Computed values

Ti5TaAu2 (P-4m2) | DFT (PBEsol) | elastic stiffness coefficient c$_{33}$ 322.4 GPa | elastic stiffness coefficient c$_{44}$ 76.84 GPa | Hill-averaged Poisson ratio 0.271 | isotropic aggregate V$_{P}$ 5.227 km s⁻¹ | transverse acoustic velocity v$_{T}$ in polycrystalline form 2.931 km s⁻¹ | θ$_{D}$ from the mean sound velocity 383.7 K